Computed values

r2SCAN meta-GGA gives Na2TiWO6 [P4mm] a cohesion energy calculated with SO coupling of 5.74 eV per atom.
r2SCAN meta-GGA gives Ta2La2CaN6 [I4/mmm, #139] a cohesion energy calculated with SO coupling of 6.41 eV per atom.